DFT results

r2SCAN+U run on TaMoO4 (I41md) finished: average Ta vibrational frequency ωav = 161 cm-1, average Mo vibrational frequency ωav = 232 cm-1, average O vibrational frequency ωav = 437 cm-1